monoclinic CaHPO3·H2O (P21/c) by r²SCAN+rVV10 -> electron effective mass at 9° from the c axis 1.1 m₀, electron m* (∥ b) 2.4 m₀, effective electron mass at 9° to the a* axis 3.3 m₀